First-principles data

* Al<sub>3</sub>CuHf<sub>2</sub> in R-3m: r2SCAN meta-GGA volume of the unit cell (hexagonal axes) 294.5 Å³, number of atoms in the cell 18
* PbSe in I4/m: r2SCAN+rVV10 volume of the unit cell (Z = 8) 511.5 Å³, volume per atom 31.97 Å³
* PdY<sub>3</sub>Te<sub>2</sub> in C2/m: r2SCAN+rVV10 volume of the unit cell (Z = 4) 664.6 Å³
* Ac<sub>2</sub>GdKO<sub>4</sub>I<sub>2</sub> in P4/mmm: r2SCAN+rVV10 volume of the unit cell 243.2 Å³, number of formula units Z 1